compound & space group & system & method & result \\
\hline
InGa$_7$O$_{12}$ (indium gallium oxide) & No. 2 & absolute temperature 300 K & r2SCAN meta-GGA & frequency below which heat is carried (50%) 62 cm-1; frequency below which heat is carried (90%) 170 cm-1 \\
rutile-type iridium oxide & - & absolute temperature 300 K & r2SCAN meta-GGA & frequency below which heat is carried (50%) 131 cm-1; frequency below which heat is carried (90%) 236 cm-1 \\
manganese dihydrogen diphosphate & No. 15 & absolute temperature 300 K & r2SCAN+U & frequency below which heat is carried (50%) 61 cm-1; frequency below which heat is carried (90%) 178 cm-1 \\
helvine (Be$_3$Mn$_4$Si$_3$O$_{12}$S) & - & absolute temperature 300 K & r2SCAN+U & frequency below which heat is carried (50%) 55 cm-1; frequency below which heat is carried (90%) 125 cm-1 \\
MgPtF$_6$ (magnesium platinum fluoride) & No. 148 & absolute temperature 300 K & r2SCAN meta-GGA & frequency below which heat is carried (50%) 59 cm-1; frequency below which heat is carried (90%) 195 cm-1 \\
Sr$_6$YRh(BO$_3$)$_6$ & No. 148 & absolute temperature 600 K & r2SCAN meta-GGA & frequency below which heat is carried (50%) 53 cm-1; frequency below which heat is carried (90%) 150 cm-1 \\
ZnNiP$_4$O$_{12}$ & No. 15 & absolute temperature 300 K & r2SCAN+U & frequency below which heat is carried (50%) 56 cm-1 \\
spinel cobalt rhodite & - & absolute temperature 300 K & r2SCAN+U & frequency below which heat is carried (50%) 90 cm-1; frequency below which heat is carried (90%) 195 cm-1 \\
La$_3$MgAlS$_7$ (lanthanum magnesium aluminum sulfide) & No. 173 & absolute temperature 600 K & r2SCAN meta-GGA & frequency below which heat is carried (50%) 37 cm-1; frequency below which heat is carried (90%) 128 cm-1 \\
La3O3S & R-3 & at 600 K & r2SCAN meta-GGA & frequency below which heat is carried (50%) 51 cm-1; frequency below which heat is carried (90%) 103 cm-1 \\
bismuth niobate & No. 15 & absolute temperature 300 K & r2SCAN meta-GGA & frequency below which heat is carried (50%) 92 cm-1; frequency below which heat is carried (90%) 411 cm-1 \\
manganotapiolite (manganese tantalate) & - & absolute temperature 300 K & r2SCAN+U & frequency below which heat is carried (50%) 68 cm-1; frequency below which heat is carried (90%) 226 cm-1 \\
Gd$_2$HfO$_5$ (gadolinium hafnium oxide) & No. 62 & absolute temperature 300 K & r2SCAN meta-GGA & frequency below which heat is carried (50%) 43 cm-1; frequency below which heat is carried (90%) 128 cm-1 \\
GdGaO3 & Pnma & at 300 K & r2SCAN meta-GGA & frequency below which heat is carried (50%) 64 cm-1; frequency below which heat is carried (90%) 213 cm-1 \\
Ba$_2$AuScO$_6$ (barium gold scandium oxide) & No. 225 & absolute temperature 600 K & r2SCAN meta-GGA & frequency below which heat is carried (50%) 73 cm-1; frequency below which heat is carried (90%) 177 cm-1 \\
RbEu2F8 & C2/m & at 300 K & r2SCAN meta-GGA & frequency below which heat is carried (50%) 52 cm-1; frequency below which heat is carried (90%) 175 cm-1 \\
Cu2PO4 & P-1 & at 300 K & r2SCAN meta-GGA & frequency below which heat is carried (90%) 242 cm-1 \\
ringwoodite (magnesium orthosilicate) & - & absolute temperature 300 K & r2SCAN meta-GGA & frequency below which heat is carried (50%) 141 cm-1; frequency below which heat is carried (90%) 325 cm-1 \\
indium monosulfide & No. 12 & absolute temperature 600 K & r2SCAN+rVV10 & frequency below which heat is carried (50%) 44 cm-1; frequency below which heat is carried (90%) 106 cm-1 \\
monoclinic bismuth chromite & - & absolute temperature 300 K & r2SCAN+U & frequency below which heat is carried (50%) 45 cm-1; frequency below which heat is carried (90%) 242 cm-1 \\
yttrium pentaphosphide & No. 11 & absolute temperature 600 K & r2SCAN meta-GGA & frequency below which heat is carried (50%) 70 cm-1; frequency below which heat is carried (90%) 153 cm-1 \\
SrRuVO6 & P3 & at 300 K & r2SCAN meta-GGA & frequency below which heat is carried (50%) 61 cm-1; frequency below which heat is carried (90%) 158 cm-1 \\
C15 NbCo2 & Fd-3m & at 300 K & r2SCAN meta-GGA & frequency below which heat is carried (50%) 119 cm-1; frequency below which heat is carried (90%) 218 cm-1 \\
NdSBr & No. 14 & absolute temperature 600 K & r2SCAN+rVV10 & frequency below which heat is carried (50%) 41 cm-1; frequency below which heat is carried (90%) 244 cm-1 \\
Li2O & P42/mnm & at 600 K & r2SCAN meta-GGA & frequency below which heat is carried (50%) 192 cm-1; frequency below which heat is carried (90%) 393 cm-1 \\
CZTSe & No. 121 & absolute temperature 300 K & r2SCAN meta-GGA & frequency below which heat is carried (50%) 28 cm-1; frequency below which heat is carried (90%) 75 cm-1 \\
PdCrO$_4$ (palladium chromium oxide) & No. 65 & absolute temperature 300 K & r2SCAN meta-GGA & frequency below which heat is carried (50%) 129 cm-1; frequency below which heat is carried (90%) 265 cm-1 \\
γ-Fe$_2$WO$_6$ & - & absolute temperature 300 K & r2SCAN+U & frequency below which heat is carried (50%) 67 cm-1; frequency below which heat is carried (90%) 191 cm-1 \\
K$_3$VO(CO$_3$)(O$_2$)$_2$ & No. 8 & absolute temperature 300 K & r2SCAN meta-GGA & frequency below which heat is carried (50%) 42 cm-1; frequency below which heat is carried (90%) 92 cm-1 \\
SrCaZnSbAs & No. 36 & absolute temperature 300 K & r2SCAN+rVV10 & frequency below which heat is carried (50%) 41 cm-1; frequency below which heat is carried (90%) 126 cm-1 \\
BaAlGeF & No. 129 & absolute temperature 300 K & r2SCAN meta-GGA & frequency below which heat is carried (50%) 62 cm-1; frequency below which heat is carried (90%) 223 cm-1 \\
Sr$_2$Ni(BO$_3$)$_2$ & No. 12 & absolute temperature 600 K & r2SCAN+U & frequency below which heat is carried (50%) 73 cm-1; frequency below which heat is carried (90%) 265 cm-1 \\